Computed values

We ran PBEsol+SOC on a (101)-oriented surface of Fe$_2$Ir$_3$Zn (P4/mmm, No. 123) (5.2 Å film) and found that its electronic density of states near the Fermi level (within about 0.2 eV) is 1.183 states/eV per atom, its largest single-site spin moment (m$_{max}$) is 2.725 μB and its highest atom-resolved orbital moment m$_L$ in absolute value is 0.114 μB. We ran r²SCAN on CuCo$_4$AlSe$_8$ (F$\bar{4}$3m, No. 216) and found that its max. longitudinal piezo coefficient e is 0.10 C m⁻², its maximum longitudinal piezoelectric strain constant is 0.8 pC/N, its largest shear piezoelectric strain coefficient is 1.4 pC/N, its absolute value of the hydrostatic piezoelectric charge coefficient is 0.0 pC/N, its highest longitudinal piezoelectric coefficient g is 5.6 mV m/N and its maximum thickness-mode electromechanical coupling coefficient k_t² is 0.0 %. We ran r2SCAN+rVV10 on C28H26N2O4Ti (C2) and found that its average Bader volume per N atom is 17.9 Å³, its average Bader volume per H atom is 6.5 Å³, its average Bader volume per Ti atom is 8.3 Å³, its average Bader volume per C atom is 10.0 Å³ and its average Bader volume per O atom is 16.4 Å³. We ran r²SCAN on the (100) surface of Y5Ge2Sb2 (Cmce) and found that its E$_{vac}$ − E$_F$ is 4.11 eV.